Simulation summary

- SrZnInCdGa [C2, #5]: PET-OMat-S (machine-learned potential) (remark: doubtful: it relaxed to a cell whose proportions differ from the given one's by over 8%) cell volume V 250.4 Å³, number of atoms in the cell 10
- alpha-MoB: vdW-DF3-opt1 unit cell volume 163.8 Å³, number of atoms in the cell 16
- MoGeSi [Cmmm]: DFT (PBEsol) unit-cell volume 168.6 Å³, number of atoms in the cell 12
- Y2BiN2 [I4/mmm, #139]: rMS-RPBEl volume of the conventional unit cell (Z = 2) 227.8 Å³
- PdPt9In2 [P4/mmm, #123]: r2SCAN meta-GGA unit cell volume (12 atoms) 190.2 Å³
- BN [Fmm2]: rVV10 unit cell volume (8 atoms) 73.38 Å³
- PtCu3 [C2/m, #12]: PET-MAD-S 1.6 (machine-learned potential) conventional cell volume (Z = 2) 100.5 Å³, volume per atom 12.57 Å³
- Zn2P2Se6 [C2/m, #12]: r2SCAN+rVV10 cell volume V (Z = 2) 460.4 Å³
- TaPt12Al3 [P4/mmm, #123]: r2SCAN meta-GGA cell volume V (Z = 1) 239.2 Å³, volume per atom 14.95 Å³
- Mo4TeSSe6 [Cm, #8]: GFN1-xTB (tight binding) (remark: doubtful: it relaxed to a cell whose proportions differ from the given one's by over 8%) cell volume (24 atoms) 475.2 Å³
- PtPd2Cu9 [P4/mmm, #123]: PET-OMat-S (machine-learned potential) volume of the unit cell 153.5 Å³, number of atoms in the cell 12, volume per atom 12.79 Å³
- Zr3Ru3SiP2 [P-62m]: DFT (PBEsol) unit cell volume (Z = 1) 136.0 Å³